Crystal, Space group, Case, Functional, Remark, Result, expt.
NiAs-type TiSe, -, -, PBE, -, ρ_calc 6.11 g/cm3; energy above the convex hull of competing phases 49 meV per atom; cohesive energy (E_coh) 5.05 eV per atom; DOS at EF 0.70 per eV per atom, -
BN, "F-43m, #216", +1% biaxial strain parallel to (001), PBEsol+D3(BJ), -, strain energy 3.179 meV per atom; direction-averaged in-plane stress σip (positive for tension) 8.635 GPa, -
BaAuBi, "P63/mmc, #194", -, r²SCAN+rVV10, -, magnetic moment 0.00 μ_B/atom, -
Na2CoO3, "Cmc21, #36", -, r²SCAN, -, magnetic moment 0.00 μ_B/atom, -
Sr4SeO3, "Pm-3m, #221", -, PBEsol, -, average electron effective mass 0.45 m_e, -
MoB3, "R-3m, #166", -, LDA, -, TDDFT absorption depth at 30.4 nm 12.9 nm; TDDFT absorption depth at 58.4 nm 6.5 nm; TD-DFT reflectivity R at λ = 30.4 nm 1.49 %; TD-DFT reflectivity R at λ = 58.4 nm 36.5 %, -
SnSSe, P21/m, "sheet, 1 layer", PBE+D3(BJ), -, cleavage energy 0.33 J/m2, -
Na3ReO2N2, Fmm2, -, an optimally tuned hybrid with spin-orbit coupling, -, calculated bandgap energy 5.21 eV, -
ordered In0.5Ga0.5N, "P3m1, #156", +4.5% biaxial strain parallel to (0001), MACE-MPA-0 (machine-learned potential), -, strain energy 38.51 meV per atom; direction-averaged in-plane stress σip (positive for tension) 9.260 GPa, -
zinc-blende GaP, F-43m, -1.5% biaxial strain in the (001) plane, GW (G0W0 from PBEsol), -, calculated minimum vertical band gap 2.823 eV, "unstrained GaP (F-43m): smallest direct gap 2.88 eV (0 K, optical absorption)"
GdNi9Si4, "I4/mcm, #140", -, r²SCAN, the magnetic order is undecided, largest atomic magnetic moment 7.07 Bohr magnetons; spontaneous magnetization 0.50 T; magnitude of the spin polarization at the Fermi level 2 %, -
B3N2P, I-4m2, -, PET-MAD-S 1.6 (machine-learned potential), -, formation enthalpy -0.60 eV per atom, -
TaNbS2Cl6, P-1, -, r²SCAN+rVV10, -, ρ_calc 3.62 g/cm3; energy above the convex hull of competing phases 44 meV per atom; cohesive energy (E_coh) 4.37 eV per atom, -
V2Ni, "I4/mcm, #140", -, "r²SCAN, for the best-conducting or the mean polarisation", above a zero of ε1 at 0.41 eV that is too damped to count, ħω_p of the lowest plasmon (most conductive polarisation or polarisation average) 10.54 eV, -
Ge2Sb2Te2Se3, P-3m1, -, vdW-DF-cx, -, ρ_calc 6.16 g/cm3; DOS at EF 0.00 per eV per atom, -
Cd2HgS2Se, "I-4m2, #119", -, Stillinger-Weber (force field), -, lowest Γ-point phonon frequency excluding acoustic modes (imaginary reported as negative) 77.13 cm^-1, -